- Ti2VO5 in C2/c, monoclinic: r²SCAN+U calculated least direct gap 0.64 eV
- BaSnSiS4 in P21/m: HSE06 calculated least direct gap 2.56 eV, calculated band gap with spin-orbit coupling 2.43 eV, calculated least direct gap with spin-orbit coupling 2.53 eV
- tribarium tungstate in Fm-3m, cubic: HSE06 calculated least direct gap 4.13 eV, calculated band gap with spin-orbit coupling 4.08 eV, calculated least direct gap with spin-orbit coupling 4.12 eV
- rubidium hexafluorohafnate in P42/mnm, tetragonal: HSE06 calculated least direct gap 8.81 eV, calculated band gap with spin-orbit coupling 8.81 eV, calculated least direct gap with spin-orbit coupling 8.81 eV
- RbNiH3 in P63/mmc, hexagonal: HSE06 calculated least direct gap 2.93 eV
- Rb6PtGe2O2S6 in P-1, triclinic: HSE06 calculated least direct gap 3.25 eV, calculated band gap with spin-orbit coupling 3.21 eV
- Cu2CoMn3(PO4)6 in P1, triclinic: r²SCAN+U calculated least direct gap 0.99 eV
- LiWP2O7 in P21, monoclinic: HSE06 calculated least direct gap 3.70 eV
- lead manganite in C2/c, monoclinic: HSE06 calculated least direct gap 2.20 eV, calculated band gap with spin-orbit coupling 2.17 eV
- K3YAc2S6 in C2/m, monoclinic: HSE06 calculated least direct gap 3.76 eV, calculated band gap with spin-orbit coupling 3.54 eV, calculated least direct gap with spin-orbit coupling 3.73 eV
- BaBeS2 in I-42d, tetragonal: HSEsol calculated least direct gap 2.85 eV, density 4.13 g/cm³, energy above competing phases 125 meV/atom
- NiPdV2O8 in P-3m1, trigonal: HSE06 calculated least direct gap 2.73 eV